Computed values

* CuCo2Al3 in I4/mmm: HSE06 DOS within ~0.4 eV of E_F 0.307 states/eV per atom, modulus of rigidity (Hill average) 94.19 GPa, Young's modulus E in the Hill approximation 239.4 GPa, second-order elastic constant C11 330.6 GPa, second-order elastic constant C12 63.02 GPa, second-order elastic constant C13 140.6 GPa